Calculated properties

LiTl (Pm-3m); DFT-PBE; unit cell volume (Z = 1): 42.58 Å³; volume per atom: 21.29 Å³
TiSb2O6 (R3); r²SCAN+rVV10; volume of the unit cell (hexagonal axes): 361.3 Å³; number of atoms in the cell: 27
Ca2SnO4 (Pbam); DFT-r2SCAN; unit cell volume: 182.3 Å³; number of atoms in the cell: 14
stishovite (SiO2) (P42/mnm); DFT-PBEsol; cell volume (Z = 2): 47.20 Å³
Th3IrH4O4 (P4/mmm); r²SCAN+rVV10; cell volume V (Z = 1): 143.0 Å³
TiMoN2 (P63/mmc); PET-OMAD-S (machine-learned potential); unit cell volume: 76.56 Å³; number of formula units Z: 2; volume per atom: 9.570 Å³
Ni2RhP (I-42m); DFT-r2SCAN; unit cell volume (32 atoms): 373.8 Å³; volume per atom: 11.68 Å³
YScC3N6 (Cm); BLYP; unit cell volume (22 atoms): 276.4 Å³
Ba6NpO8 (Fm-3m); DFT-r2SCAN; unit cell volume (60 atoms): 1298 Å³; volume per atom: 21.64 Å³
In3Ga2AlSb6 (Pmm2); r²SCAN+D3(BJ)-ATM; cell volume (Z = 1): 379.3 Å³
KCu3S2 (C2/m); revPBE; conventional cell volume (24 atoms): 459.6 Å³
Li4B3C5 (Cmm2); DFT-r2SCAN; unit cell volume: 175.7 Å³; number of atoms in the cell: 24; volume per atom: 7.320 Å³
RbRh2Sb2 (I4/mmm); DFT-r2SCAN; cell volume V: 265.3 Å³; number of formula units Z: 2; volume per atom: 26.53 Å³
(BrCl)2(BrF3) (P1); r²SCAN+rVV10; unit-cell volume: 182.8 Å³; number of formula units Z: 1
trigonal Te (P3121); DFT-r2SCAN; cell volume: 108.5 Å³; number of atoms in the cell: 3
GaAlBAs3 (P3m1); PET-OMat-S (machine-learned potential); cell volume V (6 atoms): 122.3 Å³
MgTiO3 (P4mm); SCAN; unit cell volume: 61.27 Å³; number of atoms in the cell: 5; volume per atom: 12.25 Å³
W2CuAl5 (P4/mmm); DFT-r2SCAN; cell volume V: 115.4 Å³; number of atoms in the cell: 8
Tl2MoO4 (Fd-3m); DFT-r2SCAN; conventional cell volume (56 atoms): 1066 Å³
HgCl (I4/mmm); revTPSS; cell volume (8 atoms): 230.7 Å³
Ga5BN5P (Cm); PET-MAD-S 1.6 (machine-learned potential); unit-cell volume: 277.4 Å³; number of formula units Z: 2
tetragonal CaTiO3 (I4/mcm); DFT-HSE06; volume of the unit cell: 222.9 Å³; number of atoms in the cell: 20
3R-MoS2 (R3m); CHGNet 0.3.0+D3(BJ) (machine-learned potential); unit cell volume (hexagonal axes, Z = 3): 157.0 Å³
TiIr8 (I4/mmm); DFT-PBEsol; volume of the conventional unit cell: 254.0 Å³; number of atoms in the cell: 18; volume per atom: 14.11 Å³
Hf3CP (Cmcm); PET-OMAD-S (machine-learned potential); conventional cell volume: 311.3 Å³; number of atoms in the cell: 20
RbFe(CO3)2 (R-3m); DFT-r2SCAN; unit cell volume (hexagonal axes, Z = 3): 380.4 Å³
Hf2Si2PCl (P4mm); DFT-PBEsol; volume of the conventional unit cell: 99.33 Å³; number of atoms in the cell: 6
Sc2RuZn3 (R-3m); DFT-r2SCAN; volume of the conventional unit cell (hexagonal axes): 290.9 Å³; number of formula units Z: 3; volume per atom: 16.16 Å³
La2GaInO6 (P4/mmm); DFT (LDA); cell volume V: 125.0 Å³; number of formula units Z: 1
Ba3SrBi2O (Immm); DFT-r2SCAN; unit cell volume: 503.6 Å³; number of atoms in the cell: 14
MnAl15Sb12As4 (R3m); r²SCAN+rVV10; unit cell volume (hexagonal axes): 2640 Å³; number of formula units Z: 3
AlB3N4 (C2/m); r²SCAN+D3(BJ); unit cell volume: 310.7 Å³; number of atoms in the cell: 32